First-principles data

Formula, Symmetry, Functional, Cell volume V (9 atoms) [Å³]
Ni2UO6, P312, r2SCAN+rVV10, 94.86